When TaHfB3 (Cmcm) is calculated with r2SCAN, the ΔH_f is -0.98 eV atom⁻¹.